DFT results

When HgInSCl (R3m) is calculated with r2SCAN+rVV10, the formation energy per atom is -0.73 eV/atom.
When HfTa2B2C2 (P-6m2) is calculated with DFT-r2SCAN, the formation energy per atom is -0.83 eV/atom.
We ran r2SCAN+U on CsCrTiF₆ (C2) and found that its formation energy per atom is -3.27 eV/atom.
When PrNdO₂S (P3m1) is calculated with DFT-r2SCAN, the formation energy per atom is -3.35 eV/atom.